Computed values

La$_8$RuZn$_2$ (No. 12) by DFT (r2SCAN) -> reflectance (450 nm) 60 %, reflectance (550 nm) 64 %, reflectance (633 nm) 64 %, reflectance (650 nm) 64 %
Ca$_7$Ag$_2$Au$_2$ (No. 44) by DFT (r2SCAN) -> reflectance (450 nm) 63 %, reflectance (550 nm) 74 %, reflectance (633 nm) 75 %, reflectance (650 nm) 74 %
HfTiMnIn (No. 99) by DFT (r2SCAN) -> reflectance (450 nm) 49 %, reflectance (550 nm) 49 %, reflectance (633 nm) 52 %, reflectance (650 nm) 51 %
CaAuZn$_2$Ga (No. 44) by DFT (r2SCAN) -> reflectance (450 nm) 67 %, reflectance (550 nm) 72 %, reflectance (633 nm) 75 %, reflectance (650 nm) 74 %
Mn$_3$Si$_4$ (No. 139) by DFT (r2SCAN) -> reflectance (450 nm) 45 %, reflectance (550 nm) 48 %, reflectance (633 nm) 47 %, reflectance (650 nm) 46 %
YRhBC (No. 129) by DFT (r2SCAN) -> reflectance (450 nm) 47 %, reflectance (550 nm) 45 %, reflectance (633 nm) 48 %, reflectance (650 nm) 50 %
Sc$_5$Ni$_2$Ir (No. 140) by DFT (r2SCAN) -> reflectance (450 nm) 46 %, reflectance (550 nm) 49 %, reflectance (633 nm) 50 %, reflectance (650 nm) 50 %
Y$_2$Ru$_2$Ge$_2$C (No. 12) by DFT (r2SCAN) -> reflectance (450 nm) 43 %, reflectance (550 nm) 45 %, reflectance (633 nm) 45 %, reflectance (650 nm) 45 %